* BaMnIrP2 in I-4m2, Mössbauer hyperfine parameters of 193Ir: DFT (r2SCAN) Ir isomer shift δ (vs. Ir metal) -0.13 mm/s
* Sc6IrPd5 in Cmmm, Mössbauer hyperfine parameters of 193Ir: DFT (r2SCAN) Ir isomer shift δ (vs. Ir metal) 2.13 mm/s
* TiTaFeIr in F-43m, Mössbauer hyperfine parameters of 193Ir: DFT (r2SCAN) Ir isomer shift δ (vs. Ir metal) 2.24 mm/s, Ir quadrupole splitting 0.00 mm/s
* Y2IrPt3Si4 in P-4m2, 193Ir Mössbauer spectrum: DFT (r2SCAN) Ir isomer shift δ (vs. Ir metal) -0.34 mm/s
* LaMgIrGe2 in I-4m2, Mössbauer hyperfine parameters of 193Ir: DFT (r2SCAN) Ir isomer shift δ (vs. Ir metal) -0.46 mm/s
* Y2MnIr3 in R-3m, Mössbauer hyperfine parameters of 193Ir: DFT (r2SCAN) Ir isomer shift δ (vs. Ir metal) 1.13 mm/s
* SrMg2Ir2B in P4/mmm, Mössbauer hyperfine parameters of 193Ir: DFT (r2SCAN) Ir isomer shift δ (vs. Ir metal) 0.08 mm/s
* V4Mn3Ir in Pmmm, Mössbauer hyperfine parameters of 193Ir: DFT (r2SCAN) Ir isomer shift δ (vs. Ir metal) 1.81 mm/s
* V2Ni5Ir2 in P-1, Mössbauer hyperfine parameters of 193Ir: DFT (r2SCAN) Ir isomer shift δ (vs. Ir metal) 1.39 mm/s
* LaIr3Si7 in R-3c, Mössbauer hyperfine parameters of 193Ir: DFT (r2SCAN) Ir isomer shift δ (vs. Ir metal) 0.33 mm/s
* Sr2IrSn2 in C2/m, Mössbauer hyperfine parameters of 193Ir: DFT (r2SCAN) Ir isomer shift δ (vs. Ir metal) 0.09 mm/s
* MgIrAgZn in F-43m, 193Ir Mössbauer spectrum: DFT (r2SCAN) Ir isomer shift δ (vs. Ir metal) -0.12 mm/s, Ir quadrupole splitting 0.00 mm/s
* MgIr2O6 in P42/mnm, 193Ir Mössbauer spectrum: DFT (r2SCAN) Ir isomer shift δ (vs. Ir metal) 0.01 mm/s
* YIr3B4 in P63/m, 193Ir Mössbauer spectrum: DFT (r2SCAN) Ir isomer shift δ (vs. Ir metal) 0.17 mm/s
* Ca2NbIr3 in P63/mmc, Mössbauer hyperfine parameters of 193Ir: DFT (r2SCAN) Ir isomer shift δ (vs. Ir metal) 1.48 mm/s
* La2IrPt in Amm2, Mössbauer hyperfine parameters of 193Ir: DFT (r2SCAN) Ir isomer shift δ (vs. Ir metal) 2.28 mm/s